Calculated properties

| Compound | Space group | System | Functional | Remark | Result |
|---|---|---|---|---|---|
| monoclinic La1 O9 Ta3 | C2/m | hydrogen interstitial defect | HSE06 hybrid DFT | - | (0/1+) charge transition level above the VBM 3.79 eV; (0/1+) charge transition level below the CBM 0.00 eV |
| orthorhombic Ag1 La2 Ni2 | Cmmm | (151) surface, without spin polarization | r2SCAN+rVV10 | - | E_surf 1.15 J/m^2 |
| rhombohedral Cd1 Te5 Zn4 | R3m | - | Stillinger-Weber (force field) | - | lowest optical-branch frequency at the BZ center (negative for an imaginary mode) 30.43 cm-1 |
| BaGe on β-Ga2O3(001) | - | - | r2SCAN with HSE06 band edges | this method failed its lab check | n-type Schottky barrier height 0.90 eV; p-type Schottky barrier height 3.29 eV |
| Mg2Sc2Hf | I4/mmm | - | DFT-LDA | - | N(E) within ~0.2 eV of E_F 0.897 states/eV per atom |
| Al0.625Ga0.375As0.25P0.75/GaP heterojunction on GaP(110) | - | - | HSE06 + spin-orbit coupling | - | CBO (GaP relative to Al0.625Ga0.375As0.25P0.75) 0.406 eV; VBO (Al0.625Ga0.375As0.25P0.75 relative to GaP) -0.113 eV; theoretical band gap E_g of Al0.625Ga0.375As0.25P0.75 1.925 eV; theoretical band gap E_g of GaP 2.218 eV |
| CaCd2As2 | P-3m1 | - | r2SCAN + spin-orbit coupling | - | Δ_SO 0.27 eV; valence-band spin splitting 0.00 meV; valence-band spin-splitting coefficient α 0.00 eV Å; magnitude of the conduction-band spin splitting 0.00 meV; spin-splitting coefficient α for conduction electrons 0.00 eV Å |
| triclinic C10H10Au2Cl2N2Se2 | P-1 | - | HSE06+D3 | - | theoretical energy band gap 2.95 eV |
| tetragonal Co1 Fe2 N1 Zn1 | P4/mmm | - | r2SCAN meta-GGA | - | avg. Im ε_inter for λ from 800 to 2500 nm 29 |
| tetragonal Ba4 Ca1 O15 Ti5 | P4/mmm | - | r2SCAN meta-GGA | - | electron DOS mass m_de 2.1 m₀; 300 K effective density of conduction-band states N_C 7.8e+19 cm^-3; gap to the next-higher conduction band 0.01 eV; effective mass of a hole (m*_h) 2.4 m₀; density-of-states mass m_d* for holes 4.8 m₀; effective density of states in the valence band at 300 K 2.6e+20 cm^-3 |
| rhombohedral As2 Ba3 H3 Mg3 Sb1 | R3 | - | PET-MAD-S 1.6 (machine-learned potential) | - | compression modulus 37 GPa |
| orthorhombic Co4 N1 Zn2 | Cmmm | - | r2SCAN meta-GGA | - | theoretical energy band gap 0.00 eV |
| tetragonal Bi4 Mg1 Sr2 Zn1 | I-4m2 | - | r2SCAN+rVV10 | - | unscreened intraband plasma energy 4.00 eV; minimum unscreened ħω_p over polarizations 0.53 eV; energy of the lowest-lying plasmon 1.66 eV; transparency window width above the plasmon energy 0.00 eV; solar energy absorption of an opaque layer 51 %; luminous transmittance of a 10 nm thick film 39 % |
| monoclinic Pd1 Pt5 S12 | C2/m | - | rev-vdW-DF2 | - | hole effective mass (harmonic mean over directions) 1.445 m₀ |
| monoclinic potassium lutetium double phosphate (K3Lu(PO4)2) | P21/m | - | r2SCAN meta-GGA | - | electron occupation of the 3p subshell per potassium atom 6.0; centroid of the occupied K 3p PDOS (E_VBM = 0) -11.44 eV; electron occupation of the 5d subshell per lutetium atom 1.2; centroid of the occupied Lu 5d PDOS (E_VBM = 0) -3.58 eV; electron occupation of the 4f subshell per lutetium atom 14; centroid of the occupied Lu 4f PDOS (E_VBM = 0) -1.75 eV |
| cubic F6 Np1 Zn1 | Fm-3m | - | r2SCAN+U | - | NN Zn–F separation 2.01 Å; NN Np–F separation 2.17 Å |